Calculated properties

rhombohedral HgIn4As4Se (R3m), vacancy on the Hg sublattice, at the chemical potential limit most favorable to the defect / r2SCAN+rVV10 with HSE06 band edges / E_f(q = +2, E_F = E_VBM): 2.25 eV / E_f(q = 0, E_F = E_VBM): 2.16 eV / E_f(q = -1, E_F = E_VBM): 2.19 eV / E_f(q = -2, E_F = E_VBM): 2.31 eV
monoclinic BiHgN (C2/m) / r2SCAN+rVV10 / elastic modulus c44: 1.9 GPa / elastic modulus c55: 3.6 GPa / elastic modulus c66: 7.8 GPa / elastic modulus c15: 0.8 GPa / elastic modulus c25: 0.1 GPa / elastic modulus c35: 0.3 GPa
orthorhombic YSi (Pnma) / DFT (r2SCAN) / elastic modulus c11: 169 GPa / elastic modulus c12: 63.5 GPa / elastic modulus c13: 47.7 GPa / elastic modulus c22: 186 GPa / elastic modulus c23: 35.0 GPa / elastic modulus c33: 194 GPa
Cu2HfTe3 (C2/m), at 600 K / DFT (r2SCAN) / lattice thermal conductivity κ_L in the a direction: 1.0 W/m-K / lattice thermal conductivity κ_l in the b direction: 1.7 W/m-K / lattice thermal conductivity along the c axis: 0.82 W/m-K
Mg4Ag2In (R-3m) / DFT (r2SCAN) / minimum magnesium–silver bond distance d_min: 2.76 Å / minimum magnesium–indium bond distance d_min: 3.00 Å
α-Mg3Sb2(0001)/orthorhombic antimony trisulfide (100) / r2SCAN+rVV10 with HSE06 band edges / valence band offset of the film with respect to the substrate: 1.41 eV / conduction band offset of the film with respect to the substrate: 0.144 eV
tetragonal Sc2MnPdC (P4/mmm) / DFT (r2SCAN) / imaginary part of the interband dielectric function at 0.5 eV: 54 / imaginary part of the interband dielectric function at 0.75 eV: 35 / imaginary part of the interband dielectric function at 1 eV: 24 / imaginary part of the interband dielectric function at 1.25 eV: 16 / imaginary part of the interband dielectric function at 1.5 eV: 13 / imaginary part of the interband dielectric function at 2 eV: 9.3
C10H9AgF3N3O3S (P-1) / hybrid DFT (HSE06) / calculated lowest direct bandgap: 4.78 eV / calculated E_g (with SOC): 4.74 eV
orthorhombic KSr(BH4)3 (Pna2_1) / hybrid DFT (HSE06) / ε_∞: 2.44 / refraction index: 1.56 / birefringence δ: 0.006 / electronic zero-frequency reflectivity R(0): 0.048 / electronic polarizability: 14.3 Å³ per formula unit
orthorhombic AlCu (Cmmm) / DFT (r2SCAN) / DOS near E_F (about ±0.4 eV): 0.270 states/eV per atom
monoclinic BaSi7N10 (Pc), N self-interstitial / r2SCAN with HSE06 band edges / (-1/-3) defect level above the top of the valence band: 3.60 eV / (-1/-3) defect level below the bottom of the conduction band: 1.67 eV
monoclinic HgSc2Se2Te2 (C2), (001)-plane biaxial strain: -1.5% / DFT-PBEsol / calculated band gap E_g: 1.0 eV
Nb5Si3B (P63/mcm), (21-30) surface / DFT-PBEsol / workfunction: 4.6 eV
NbIr5 (Cmmm) / DFT (r2SCAN) / formation enthalpy: -0.4 eV/atom
3C-SiC, Li interstitial migration, +1 charge state / DFT (r2SCAN) / 3D migration energy barrier E_m: 2.03 eV
tetragonal ordered BaIn0.5Ga1.5Al2 (P-4m2) / DFT (r2SCAN) / electron occupation of the 4s subshell per gallium atom: 1.1 / centroid of the occupied Ga 4s PDOS (E_F = 0): -6.56 eV / electron occupation of the 4p subshell per gallium atom: 2.5 / centroid of the occupied Ga 4p PDOS (E_F = 0): -2.86 eV / electron occupation of the 3p subshell per aluminum atom: 2.2 / centroid of the occupied Al 3p PDOS (E_F = 0): -3.29 eV